Simulation summary

Calculations on SrAu4Zn6 in P-6m2 with DFT-r2SCAN yield a unit cell volume of 200.2 Å³ and a number of atoms in the cell of 11.

With DFT-PBEsol, we obtain for monoclinic lithium metaborate a volume of the conventional unit cell of 148.1 Å³ and a number of atoms in the cell of 16.

Calculations on MgGa2Te4 in I422 with DFT (LDA) yield a cell volume of 396.7 Å³ and a number of atoms in the cell of 14.

Calculations on Lu3SnC in Pm-3m with DFT-HSE06 yield a unit cell volume of 108.1 Å³ and a number of formula units Z of 1.

Calculations on AlSb in F-43m with WC yield a cell volume V of 232.8 Å³ and a number of atoms in the cell of 8.

With revPBE+D3, we obtain for B1 zirconium(III) nitride a volume of the conventional unit cell (Z = 4) of 93.76 Å³.

Calculations on Hg5ZnSe2Te4 in P3m1 with DFT-PBEsol yield a unit cell volume of 378.5 Å³ and a number of atoms in the cell of 12.

Calculations on BiSbSTe2 in R3m with PBE+D3(BJ) yield a cell volume V (hexagonal axes, Z = 6) of 883.6 Å³.